Computed values

According to r2SCAN with HSE06 band edges, S substituting for Se in cubic BiCoSe [P213, #198] (in the growth regime where the defect forms most readily) has a formation energy in the 0 charge state with the Fermi level at the valence band maximum of 0.20 eV.
At the r2SCAN+rVV10 with HSE06 band edges level, Dy on Te's site in TeSe2 [R-3m] (in the growth that favours it most) shows a formation energy in the +1 charge state with the Fermi level at the valence band maximum of 1.04 eV, a formation energy in the 0 charge state with the Fermi level at the valence band maximum of 0.80 eV and a formation energy in the -1 charge state with the Fermi level at the valence band maximum of 0.80 eV.
According to r2SCAN with HSE06 band edges, a missing O atom in maricite-type AgMgVO4 (4c site at fractional coordinates (0.38, 0.25, 0.71), chemical potentials from the compound's predicted decomposition products) (remark: further charges may be stable) has a formation energy in the 0 charge state with the Fermi level at the valence band maximum of 3.61 eV, a formation energy in the -1 charge state with the Fermi level at the valence band maximum of 6.89 eV and a formation energy in the -2 charge state with the Fermi level at the valence band maximum of 11.51 eV.
According to r2SCAN+rVV10 with HSE06 band edges, the H interstitial in tetragonal AgIn3P2Se2 [P-4m2, #115] (in the growth regime where the defect forms most readily) has a formation energy in the +1 charge state with the Fermi level at the valence band maximum of 0.79 eV, a formation energy in the 0 charge state with the Fermi level at the valence band maximum of 1.72 eV and a formation energy in the -1 charge state with the Fermi level at the valence band maximum of 2.86 eV.
According to r2SCAN with HSE06 band edges, a missing O atom in thortveitite-type Sc2Ge2O7 [C2/m, #12] (Wyckoff 2c, x = 0, y = 0, z = 0.5, in the chemical potential limit that most favors the defect) (remark: further charges may be stable; The perfect crystal gains by a distortion that a defect or a carrier set off in another calculation, so it is probably unstable at 0 K, and these numbers are for the undistorted form) has a formation energy in the +2 charge state with the Fermi level at the valence band maximum of -5.88 eV and a formation energy in the 0 charge state with the Fermi level at the valence band maximum of 0.19 eV.
According to r2SCAN with HSE06 band edges, an O self-interstitial in rhombohedral AgTaO3 [R-3c, #167] (equilibrated with the crystal's decomposition phases) has a formation energy in the 0 charge state with the Fermi level at the valence band maximum of 2.03 eV, a formation energy in the -1 charge state with the Fermi level at the valence band maximum of 3.55 eV and a formation energy in the -2 charge state with the Fermi level at the valence band maximum of 5.17 eV.
At the r2SCAN with HSE06 band edges level, N substituting for O in tetragonal SrHfO3 (under growth conditions most conducive to the defect, on the 4a site at (0, 0, 0.25)) (remark: The perfect crystal gains by a distortion that a defect or a carrier set off in another calculation, so it is probably unstable at 0 K, and these numbers are for the undistorted form) shows a formation energy in the +3 charge state with the Fermi level at the valence band maximum of -2.34 eV, a formation energy in the +2 charge state with the Fermi level at the valence band maximum of -1.30 eV and a formation energy in the -1 charge state with the Fermi level at the valence band maximum of 3.79 eV.
According to r2SCAN with HSE06 band edges, Cl on O's site in Mg3ZnO4 [Cmmm] (site 4h at 0.25 0 0.5, in the growth that favours it most) has a formation energy in the +1 charge state with the Fermi level at the valence band maximum of -0.24 eV and a formation energy in the 0 charge state with the Fermi level at the valence band maximum of 5.02 eV.